| compound | space group | functional | result |
|---|---|---|---|
| In₂GaAlS₆ | #187 | GGA-PBE | unit cell volume 215.1 Å³; number of formula units Z 1 |
| K2YTe2F | Cmmm | GGA-PBEsol | unit cell volume (Z = 2) 365.2 Å³; volume per atom 30.44 Å³ |
| Ge2Si | I-4m2 | GFN1-xTB (tight binding) | unit cell volume 282.3 Å³; number of formula units Z 4 |
| Pb2SnS3 | Pmmn | LDA | unit cell volume 290.2 Å³; number of formula units Z 2 |